Task: estimate the r2SCAN+rVV10 result for RbSmS2(0001) with a HfSi2(021) overlayer.
Answer: shortest nearest-neighbour distance across the interface 3.33 Å and interface dipole potential 2.84 eV